Simulation summary

1. Sn<sub>3</sub>Si<sub>2</sub>C (space group I-4m2): DFT (LDA) unit cell volume 269.1 Å³, number of formula units Z 2
2. Pb<sub>2</sub>HfSnO<sub>6</sub> (space group P4/mmm): DFT (PBE) cell volume (10 atoms) 141.8 Å³
3. Ca<sub>6</sub>SeTe<sub>5</sub> (space group C2/m): PET-OMAD-S (machine-learned potential) cell volume 722.9 Å³, number of formula units Z 2
4. GeSn<sub>3</sub>S<sub>7</sub>Se (space group R3m): MACE-MPA-0 (machine-learned potential) unit cell volume (hexagonal axes) 839.7 Å³, number of formula units Z 3
5. Y<sub>2</sub>ScHfN<sub>4</sub> (space group P2/m): DFT (r2SCAN) cell volume 103.2 Å³, number of formula units Z 1
6. ScNi5Al4 (space group P4/mmm): r2SCAN+rVV10 unit cell volume (10 atoms) 123.7 Å³
7. MnCr<sub>3</sub>Al<sub>4</sub>B<sub>4</sub> (space group Cm): hybrid DFT (HSE06) cell volume (24 atoms) 267.5 Å³, volume per atom 11.14 Å³
8. ordered InSe<sub>0.25</sub>S<sub>0.75</sub> (space group P1): SevenNet-0+D3(BJ) (machine-learned potential) (remark: doubtful: it relaxed to a cell whose proportions differ from the given one's by over 8%) unit cell volume 192.5 Å³, number of atoms in the cell 8
9. Nb<sub>2</sub>GaN (space group Cmcm): DFT (r2SCAN) volume of the conventional unit cell (Z = 4) 218.9 Å³, volume per atom 13.68 Å³
10. HfMoSe₂Te₂ (space group P6̄m2): rVV10 unit cell volume (6 atoms) 154.2 Å³, volume per atom 25.70 Å³
11. WMoPt4 (space group P4/mmm): DFT (r2SCAN) unit cell volume 91.65 Å³, number of formula units Z 1, volume per atom 15.28 Å³
12. D019 YMg<sub>3</sub>: DFT (PBEsol) cell volume (8 atoms) 195.5 Å³
13. TiHg (space group P4/mmm): DFT (PBEsol) unit cell volume 35.77 Å³, number of atoms in the cell 2
14. ThIrZn (space group P-62m): MACE-MPA-0 (machine-learned potential) unit cell volume (Z = 3) 184.5 Å³
15. ZnIn<sub>2</sub>SnSb<sub>4</sub> (space group Pc): r2SCAN+rVV10 cell volume (Z = 2) 525.0 Å³
16. Bi2Po5 (space group R-3m): r2SCAN+D4 unit-cell volume (hexagonal axes) 761.0 Å³, number of formula units Z 3, volume per atom 36.24 Å³
17. IrAgCuGa (space group F-43m): optB88-vdW unit cell volume 236.2 Å³, number of formula units Z 4, volume per atom 14.76 Å³
18. V<sub>8</sub>Pt (space group I4/mmm): MACE-MPA-0 (machine-learned potential) volume of the conventional unit cell 244.3 Å³, number of formula units Z 2
19. MgPd<sub>2</sub>Sb (space group Immm): DFT (r2SCAN) conventional cell volume 136.7 Å³, number of atoms in the cell 8
20. Ga<sub>2</sub>Te<sub>2</sub>Se (space group I4<sub>1</sub>md): DFT (r2SCAN) conventional cell volume (Z = 4) 697.2 Å³
21. Na<sub>4</sub>H<sub>3</sub>F (space group I4/mmm): r2SCAN+SOC conventional cell volume (16 atoms) 212.0 Å³, volume per atom 13.25 Å³
22. Ba<sub>3</sub>ZrTi<sub>2</sub>O<sub>9</sub> (space group P4/mmm): rigid-ion Morse (force field) cell volume V (15 atoms) 203.0 Å³, volume per atom 13.54 Å³
23. K2MoO4 (space group C2/m): r2SCAN+rVV10 unit cell volume (Z = 4) 492.2 Å³
24. Cs<sub>2</sub>Li<sub>4</sub>Br<sub>5</sub>Cl (space group I-42m): PET-OMat-S+D3(BJ) (machine-learned potential) conventional cell volume 675.8 Å³, number of formula units Z 2, volume per atom 28.16 Å³